Calculated properties

ErSi on GaN(000-1) was studied in r²SCAN with HSE06 band edges (remark: this method failed its lab check; 4f levels left out), where its electron barrier equals 1.08 eV and its hole barrier equals 2.08 eV.

AuZn on β-Ga2O3(001) was studied in r²SCAN with HSE06 band edges (remark: this method failed its lab check), where its electron barrier equals 1.23 eV and its hole barrier equals 2.96 eV.

a ScS(100) (Fm-3m) contact to Ba3SiO5(001) (I4/mcm) was studied in r²SCAN+rVV10 with HSE06 band edges (remark: this method failed a lab check: a barrier's change between two metals on one substrate), where its electron barrier equals 1.60 eV and its hole barrier equals 3.34 eV.

a LaGa2 contact to AlSb(001) was studied in r²SCAN with HSE06 band edges (remark: this method failed its lab check), where its electron barrier equals 0.62 eV and its hole barrier equals 0.95 eV.

Within r²SCAN+rVV10 with HSE06 band edges, P4/mmm TiAl(001) on C2/m Ga4GeO8(001), fit 2 (remark: this method failed a lab check: a barrier's change between two metals on one substrate) is found to have an electron barrier of 0.321 eV and a hole barrier of 3.93 eV.

a NbN(100) (Fm-3m) contact to RbLaSe2(10-14) (R-3m) was studied in r²SCAN+rVV10 with HSE06 band edges (remark: this method failed a lab check: a barrier's change between two metals on one substrate), where its electron barrier equals 0.650 eV and its hole barrier equals 2.22 eV.

Within r²SCAN with hybrid band edges, amorphous Zr0.7Si0.3O2 on GaN (remark: a learned potential made the glass; this method failed a lab check: barrier for electrons) is found to have an electron barrier of 1.96 eV.

Within r²SCAN with HSE06 band edges, ErAs on AlGaN2(000-1) (remark: this method failed its lab check; 4f levels left out) is found to have an electron barrier of 1.69 eV and a hole barrier of 2.49 eV.

a PdCu3(100) (Pm-3m) contact to NaN3(01-12) (R-3m) was studied in r²SCAN+rVV10 with HSE06 band edges (remark: this method failed a lab check: a barrier's change between two metals on one substrate), where its electron barrier equals 2.52 eV and its hole barrier equals 2.72 eV.

1L GeS supported on Nb(100) was studied in r²SCAN+rVV10 with HSE06 band edges (remark: the sheet didn't stay whole; this method failed a lab check: a barrier's change between two contacts, against spectra), where its electron barrier equals 0.847 eV and its hole barrier equals 1.55 eV.

a FeCo(110) (Pm-3m) contact to ZnCr2O4(110) (Fd-3m) was studied in r²SCAN+rVV10 with HSE06 band edges (remark: this method failed a lab check: a barrier's change between two metals on one substrate), where its electron barrier equals 2.31 eV and its hole barrier equals 1.94 eV.

Within r²SCAN+rVV10 with HSE06 band edges, the Au(111)/MgCO3(10−14) interface is found to have an electron barrier of 3.49 eV.

Within r²SCAN+rVV10 with HSE06 band edges, 1L PtSe2 supported on Ti(11-20) (remark: the sheet didn't stay whole; this method failed a lab check: a barrier's change between two contacts, against spectra) is found to have an electron barrier of 1.96 eV and a hole barrier of -0.216 eV.

Within r²SCAN with HSE06 band edges, an AuZn contact to Ga2AsP(110) (remark: this method failed its lab check) is found to have an electron barrier of 1.27 eV and a hole barrier of 0.54 eV.

TiN(001) on Mg2SiO4(100) (olivine structure) was studied in r²SCAN+rVV10 with HSE06 band edges, where its electron barrier equals 2.08 eV.

a Pb contact to AlGaAs2(001) was studied in r²SCAN with HSE06 band edges (remark: this method failed a lab check: a barrier's change between two contacts on one III–V crystal; this method failed a lab check: a barrier's change between two nitrides or other such compounds on Si or Ge), where its electron barrier equals 1.31 eV and its hole barrier equals 0.43 eV.